At the r²SCAN level, the rubidium lithium beryllium fluoride RbLi2Be2F7 (P21/c) shows a mean Bader charge (Rb) of 0.93 e, a mean Bader charge (Li) of 0.91 e, a mean Bader charge (Be) of 1.78 e and a mean Bader charge (F) of -0.90 e.
According to r2SCAN+rVV10, C8H13F2N3O3S (P21) has a mean Bader charge (C) of 0.67 e, a mean Bader charge (H) of 0.29 e, a mean Bader charge (O) of -1.19 e, a mean Bader charge (N) of -1.32 e, a mean Bader charge (S) of 0.01 e and a mean Bader charge (F) of -0.81 e.
At the r²SCAN level, Zr2Ni5Rh intermetallic (Pbam) shows a mean Bader charge (Zr) of 1.61 e, a mean Bader charge (Ni) of -0.47 e and a mean Bader charge (Rh) of -0.87 e.
At the r²SCAN level, LaIrSn3 intermetallic (I4mm) shows a mean Bader charge (La) of 1.55 e, a mean Bader charge (Ir) of -1.46 e and a mean Bader charge (Sn) of -0.03 e.
According to r2SCAN+U, LiNbO3-type FeScO3 (R3c) has a mean Bader charge (Fe) of 1.90 e, a mean Bader charge (Sc) of 2.11 e and a mean Bader charge (O) of -1.34 e.
According to r²SCAN, MnAu12Zn3 (P-6m2) has a mean Bader charge (Mn) of 1.09 e, a mean Bader charge (Au) of -0.27 e and a mean Bader charge (Zn) of 0.71 e.
According to r2SCAN+rVV10, La4GeSbTe2 (P2/m) has a mean Bader charge (La) of 1.57 e, a mean Bader charge (Ge) of -1.91 e, a mean Bader charge (Sb) of -1.67 e and a mean Bader charge (Te) of -1.35 e.
At the r2SCAN+U level, Sr6Ti3MoO14 (Pmm2) shows a mean Bader charge (Sr) of 1.61 e, a mean Bader charge (Ti) of 2.37 e, a mean Bader charge (Mo) of 2.32 e and a mean Bader charge (O) of -1.36 e.
According to r²SCAN, Sc6C3As (P21/m) has a mean Bader charge (Sc) of 1.53 e, a mean Bader charge (C) of -2.40 e and a mean Bader charge (As) of -1.99 e.
At the r²SCAN level, the hafnium carbide Hf2C (P-3m1) shows a mean Bader charge (Hf) of 1.13 e and a mean Bader charge (C) of -2.26 e.
According to r2SCAN+rVV10, the silver bromide Ag2Br3 (C2/m) has a mean Bader charge (Ag) of 0.60 e and a mean Bader charge (Br) of -0.40 e.
According to r2SCAN+rVV10, the calcium gold antimonide CaAuSb (R3m) has a mean Bader charge (Ca) of 1.44 e, a mean Bader charge (Au) of -0.99 e and a mean Bader charge (Sb) of -0.45 e.
At the r²SCAN level, Ti4Co7Ge6 (Im-3m) shows a mean Bader charge (Ti) of 1.46 e, a mean Bader charge (Co) of -0.43 e and a mean Bader charge (Ge) of -0.47 e.
At the r²SCAN level, Ca2La3Rh2 intermetallic (C2/m) shows a mean Bader charge (Ca) of 1.16 e, a mean Bader charge (La) of 0.67 e and a mean Bader charge (Rh) of -2.16 e.
At the r2SCAN+rVV10 level, Tl2CdSe4 (I-4) shows a mean Bader charge (Tl) of 0.72 e, a mean Bader charge (Cd) of 0.76 e and a mean Bader charge (Se) of -0.55 e.
At the r²SCAN level, Sr2La3Sn4 (P21/c) shows a mean Bader charge (Sr) of 1.36 e, a mean Bader charge (La) of 1.32 e and a mean Bader charge (Sn) of -1.67 e.
At the r²SCAN level, the scandium nickel germanide Sc4Ni7Ge6 (Im-3m) shows a mean Bader charge (Sc) of 1.59 e, a mean Bader charge (Ni) of -0.47 e and a mean Bader charge (Ge) of -0.51 e.
At the r²SCAN level, the cobalt iron rhodium selenide CoFeRhSe4 (P4122) shows a mean Bader charge (Co) of 0.62 e, a mean Bader charge (Fe) of 0.89 e, a mean Bader charge (Rh) of 0.36 e and a mean Bader charge (Se) of -0.47 e.
According to r2SCAN+U, Ca5Y7Al16Cr2Si2O48 (P1) has a mean Bader charge (Ca) of 1.60 e, a mean Bader charge (Y) of 2.26 e, a mean Bader charge (Al) of 2.57 e, a mean Bader charge (Cr) of 2.19 e, a mean Bader charge (Si) of 3.30 e and a mean Bader charge (O) of -1.58 e.
According to r2SCAN+rVV10, SiPBr (Pmn21) has a mean Bader charge (Si) of 2.19 e, a mean Bader charge (P) of -1.52 e and a mean Bader charge (Br) of -0.67 e.
According to r²SCAN, the calcium silver germanide CaAgGe (Pnma) has a mean Bader charge (Ca) of 1.39 e, a mean Bader charge (Ag) of -0.59 e and a mean Bader charge (Ge) of -0.80 e.
At the r2SCAN+U level, Sc3VO6 (R-3) shows a mean Bader charge (Sc) of 2.09 e, a mean Bader charge (V) of 1.95 e and a mean Bader charge (O) of -1.37 e.
At the r²SCAN level, holmium nickel borocarbide (I4/mmm) shows a mean Bader charge (Ho) of 1.79 e, a mean Bader charge (Ni) of -0.13 e, a mean Bader charge (B) of 0.49 e and a mean Bader charge (C) of -2.49 e.
At the r²SCAN level, Ca2AgSn8 intermetallic (P4/mmm) shows a mean Bader charge (Ca) of 1.34 e, a mean Bader charge (Ag) of -0.31 e and a mean Bader charge (Sn) of -0.30 e.